DFT results

Formula	Space group	Method	Result
Ba5Ta4O15	No. 164	DFT-r2SCAN	valence band edge slope dE_v/dT at room temperature with fixed lattice parameters 0.34 meV/K; ZPR_v at fixed lattice constants 261 meV; electron–phonon renormalisation of the valence band maximum at room temperature with fixed lattice parameters 316 meV
HfS2	R-3m	DFT-r2SCAN	valence band edge slope dE_v/dT at room temperature with fixed lattice parameters 0.12 meV/K; ZPR_v at fixed lattice constants 64 meV; electron–phonon renormalisation of the valence band maximum at room temperature with fixed lattice parameters 82 meV
In3GaN4	Cm	DFT-r2SCAN	fixed-lattice dE_CBM/dT at room temperature -0.06 meV/K; ZPR_c at fixed lattice constants -28 meV; CB edge energy shift ΔE_c at room temperature excluding lattice expansion -39 meV
ferroelectric LiTaO3	R3c	DFT-r2SCAN	valence band edge slope dE_v/dT at room temperature with fixed lattice parameters 0.50 meV/K; ZPR_v at fixed lattice constants 330 meV; electron–phonon renormalisation of the valence band maximum at room temperature with fixed lattice parameters 417 meV
PbTi3O7	No. 11	DFT-r2SCAN	valence band edge slope dE_v/dT at room temperature with fixed lattice parameters 0.32 meV/K; ZPR_v at fixed lattice constants 245 meV; electron–phonon renormalisation of the valence band maximum at room temperature with fixed lattice parameters 297 meV
post-perovskite MgGeO3	-	DFT-r2SCAN	valence band edge slope dE_v/dT at room temperature with fixed lattice parameters 0.50 meV/K; ZPR_v at fixed lattice constants 391 meV; electron–phonon renormalisation of the valence band maximum at room temperature with fixed lattice parameters 464 meV
InAl7N8	Cm	DFT-r2SCAN	valence band edge slope dE_v/dT at room temperature with fixed lattice parameters 0.22 meV/K; ZPR_v at fixed lattice constants 191 meV; electron–phonon renormalisation of the valence band maximum at room temperature with fixed lattice parameters 221 meV
Zn8TeSe7	No. 216	DFT-r2SCAN	fixed-lattice dE_CBM/dT at room temperature -0.14 meV/K; ZPR_c at fixed lattice constants -25 meV; CB edge energy shift ΔE_c at room temperature excluding lattice expansion -57 meV